PBEsol+SOC run on Ti3CN2 (P-3m1) finished: unit cell volume (6 atoms) = 56.94 Å³
SevenNet-0 (machine-learned potential) run on TiW2CN2 (P-6m2, no. 187) finished: unit cell volume = 61.97 Å³, number of atoms in the cell = 6
r2SCAN+rVV10 run on Sc2NO (C2/c) finished: unit cell volume (Z = 8) = 354.6 Å³
PBEsol run on A15 V3Si (Pm-3n) finished: unit cell volume (Z = 2) = 100.4 Å³
PBEsol run on MnSe (Cmc21, no. 36) finished: unit cell volume (8 atoms) = 184.8 Å³
PET-OMAD-S (machine-learned potential) run on NbWTi2O8 (P2/m, no. 10) finished: unit cell volume = 130.5 Å³, number of formula units Z = 1
r2SCAN run on LiNbO3 (C2/m) finished: unit cell volume (20 atoms) = 238.0 Å³
r2SCAN+rVV10 run on K2PuBr4Cl2 (C2/m, no. 12) finished: unit cell volume (18 atoms) = 579.1 Å³, volume per atom = 32.17 Å³